Simulation summary

Al16Pd3Y4 (P4/mmm); r2SCAN; bulk resistivity times mean free path along the axis where the product is largest 71.7 ×10⁻¹⁶ Ω m²
I4/mmm PbF4(001) on F-43m AlAs(110); r2SCAN+rVV10; work per unit area to separate the interface into two free surfaces 4.81 J/m2; shortest distance across the interface 1.67 Å
WSeS (P-6m2); r2SCAN+rVV10; W-projected ⟨ωph⟩ 172 1/cm; Se-projected ⟨ωph⟩ 207 1/cm; S-projected ⟨ωph⟩ 329 1/cm
TiS3 (P21/m), conduction electrons; HSE06 + spin-orbit coupling; maximum power factor per unit relaxation time (PF/τ) at room temperature 6.3 ×10¹⁰ W/(m K² s); maximum power factor per unit relaxation time (PF/τ) at 600 K 16 ×10¹⁰ W/(m K² s); maximum power factor per unit relaxation time (PF/τ) at 900 K 28 ×10¹⁰ W/(m K² s)
Au2P7 (C2/m); r2SCAN; electron effective mass at 9° from the a axis 0.32 m_e; me*[010] 0.89 m_e; electron effective mass in a direction tilted 9 degrees from the perpendicular to the ab plane 1.3 m_e
Er2SnC (Pmma), no spin; r2SCAN; ρ 8.95 g/cm^3; electronic DOS g(EF) 0.313 per eV per atom
C10H18Cu3N4O16P4 (P-1); r2SCAN+rVV10; formation energy relative to the convex hull 209 meV atom⁻¹; cohesive energy per atom 4.67 eV per atom; ρ 2.56 g/cm^3
TiV14W (Cmmm); r2SCAN; titanium 3d occupation number per atom 3.0; EF-referenced center of mass of the occupied Ti 3d partial DOS -1.51 eV; vanadium 3d occupation number per atom 4.0; EF-referenced center of mass of the occupied V 3d partial DOS -1.36 eV; tungsten 5d occupation number per atom 5.2; EF-referenced center of mass of the occupied W 5d partial DOS -2.14 eV
Zr3FeCu2S8 (R-3m); r2SCAN; average Cu Bader charge 0.62 e; average Fe Bader charge 1.17 e; average Zr Bader charge 2.16 e; average S Bader charge -1.11 e
SiBr4 (P21/c); r2SCAN+rVV10; average Si Bader charge 2.69 e; average Br Bader charge -0.67 e
FeNiSb2O8 (Cmmm); SevenNet-0 (machine-learned potential); lowest Γ-point phonon frequency excluding acoustic modes (imaginary reported as negative) 118.0 1/cm
zircon-type LuVO4 (I41/amd), V 2p core level, reference: vanadium, in space group 229; r2SCAN; core-level binding energy referenced to the VBM 514.25 eV; binding energy shift ΔEB 2.15 eV; ΔBE (initial-state contribution) 0.05 eV; final-state contribution to the CLS 2.10 eV
TiIrSi (Pnma); r2SCAN; plasma energy 2.47 eV; Fermi-surface rms average of vF 2.07 ×10⁵ m/s; ρ0 × λ 17.9 ×10⁻¹⁶ Ω m²; ωp,min 2.12 eV; ħω_p (max) 2.74 eV; best-axis ρλ 15.1 ×10⁻¹⁶ Ω m²
AuNi4Tb (F-43m); r2SCAN; average Tb Bader charge 1.56 e; average Ni Bader charge -0.22 e; average Au Bader charge -0.69 e
BaB2H6 (R3m); HSE06; calculated min. direct gap 5.10 eV; calculated energy gap including spin-orbit interaction 4.77 eV
PdTa4 (I4/mmm); HSE06; bulk elastic modulus 208 GPa
Cu2Ca3O5 (Immm); GW (G₀W₀@r2SCAN); spectral weight of the quasiparticle peak at the VBM 0.68; QP renormalization factor Z_CBM 0.66
CaCu5-type Ni5Yb; r2SCAN; g(EF) 1.52 per eV per atom
Ag4SiCO6 (Pm); LDA; E_form -1.23 eV per atom
NaYMnWO6 (P21); r2SCAN+U; yttrium 4d occupation number per atom 1.1; VBM-referenced center of mass of the occupied Y 4d partial DOS -3.98 eV; manganese 3d occupation number per atom 5.1; VBM-referenced center of mass of the occupied Mn 3d partial DOS -2.31 eV; tungsten 5d occupation number per atom 3.0; VBM-referenced center of mass of the occupied W 5d partial DOS -5.50 eV
X2-Sc2SiO5, +1.5% biaxial strain parallel to (001); evGW0@r2SCAN; calculated electronic band gap 7.45 eV
antifluorite Na2O; r2SCAN; Na RMS displacement per axis at 0 K 0.063 Å; O RMS displacement per axis at 0 K 0.062 Å
W2TeSe3 (P3m1); r2SCAN+rVV10 shifted to the HSE06 gap; ordinary index no at 589 nm (E ⊥ c) 4.96; c-axis refractive index at 589 nm 3.44
Y2FrF7 (Cmmm); r2SCAN; VB1–VB2 splitting 0.10 eV
Be2Mn (P63/mmc), (10-11)-oriented surface, outermost layer half a layer of Mn, subsurface MnBe; r2SCAN; work function Φ 4.44 eV
In2NbTa3C2 (P3m1); r2SCAN; unscreened Drude plasma frequency ħω_p 4.42 eV; minimum Drude plasma frequency over polarization directions 3.04 eV; lowest plasmon excitation energy 18.33 eV; absorptance averaged over the solar spectrum in the opaque limit 47 %; daylight transmittance of a 10 nm film 26 %; width of the energy range where the principal components of Re ε differ in sign 0.00 eV
CuY2La (P4/mmm); r2SCAN; E_form -0.07 eV per atom
WSr3O6 (P21/c), T = 300 K; r2SCAN; cubic anharmonic force as a percentage of the harmonic force at classical thermal displacements 16; 4ph percentage of the scattering rate of heat-carrying modes 20; coherence contribution to lattice thermal conductivity in percent 28
Ru2CeGe2 (I4/mmm); r2SCAN; absorption cross section per unit volume of a small sphere in water from 400 to 700 nm 16 μm²/μm³; absorption cross section per unit volume of a small sphere in water from 700 to 1350 nm 6.1 μm²/μm³
VCrB2 (Amm2); r2SCAN; CIELAB lightness L* 77; a* value 3; colour coordinate b* 6; CIELAB chroma C* 7
VRa2Cl6 (P21/c); r2SCAN+U+rVV10; largest sphere-integrated spin magnetic moment 2.44 Bohr magnetons; average spin splitting in the highest 1 eV of occupied states 0.001 eV; average spin splitting within 1 eV above the conduction band minimum 0.010 eV
CoSc (Pm-3m); r2SCAN; site magnetic moment (max.) 1.19 Bohr magnetons; spontaneous magnetization 0.00 T; magnitude of the spin polarisation P at the Fermi energy 0.00 %